Computed values

monoclinic Cs₂RbS₂Se₂Ta [P2] by r²SCAN → volume of the conventional unit cell 610.0 Å³, number of formula units Z 2
trigonal ordered ZnS₀.₇₅Se₀.₂₅ [P3m1] by Stillinger-Weber (force field) → conventional cell volume (16 atoms) 329.6 Å³